Computed values

Crystal & Space group & System & Method & Result \\
\hline
TaAgRb2S4 & Fddd & free holes & HSE06 + spin-orbit coupling & S (300 K, doping 1e+18 cm⁻³) 630 uV/K; S (300 K, doping 1e+19 cm⁻³) 432 uV/K; S (300 K, doping 1e+20 cm⁻³) 240 uV/K; S (300 K, doping 1e+21 cm⁻³) 89 uV/K \\
InP(110)/HgCdTe2(100) [zincblende (110)] interface & - & - & r2SCAN+rVV10 & ideal work of separation (W_sep) 0.51 J/m^2; minimum atom–atom distance between film and substrate 2.49 Å; interfacial dipole 0.28 eV \\